First-principles data

Calculations on Li at the Pb position (Li_Pb) in tetrabasic lead sulfate (Pb5O4(SO4)) (site 4e at 0.38 0.06 0.62, in the growth that favours it most) with r2SCAN with HSE06 band edges (remark: further charges may be stable) yield a ΔH_f (E_F = E_VBM + E_g/2) of 0.66 eV. With r2SCAN+rVV10 shifted to the HSE06 gap, we obtain for RhRb4GeCl12 (space group P4/mmm) a refractive index n (λ → ∞) of 1.91, an electronic part of the relative permittivity (ε_el) of 3.64, a refractive index n (λ = 589 nm) of 2.27, a birefringence in the long-wavelength limit of 0.109, an optical birefringence at 589 nm of 0.556 and a photon energy at which the direct absorption coefficient reaches 1 μm⁻¹ of 2.12 eV.